Computed values

aluminum titanium oxide Al2Ti7O15 (space group C2/m, No. 12)
functional: DFT-r2SCAN
total magnetic moment: 3.23 μB/formula unit

LT-Mo2ZrO8
functional: DFT-r2SCAN
magnetic moment: 0.00 μB/formula unit

Sb2Si2As8Te3Se3 (space group P1, No. 1)
functional: r2SCAN+rVV10
magnetic moment: 0.00 μB per formula unit

LaFeSnO5 (space group C2/m)
functional: r2SCAN+U+rVV10
magnetic moment per formula unit: 0.00 μB